Simulation summary

[r2SCAN] monoclinic Rb3MoO4(OH) [No. 5]: formation energy = -2.00 eV/atom
[PBE] tetragonal Hg3In3As4Se2(001) surface [No. 115]: work function = 5.44 eV
[r2SCAN+U] Ba3NiOs2O9 [P-3m1]: density = 8.42 g/cm³, energy above competing phases = -37 meV/atom
[r2SCAN] tetragonal sodium yttrium cobalt oxide (NaYCo2O4) [No. 123]: formation energy = -1.96 eV/atom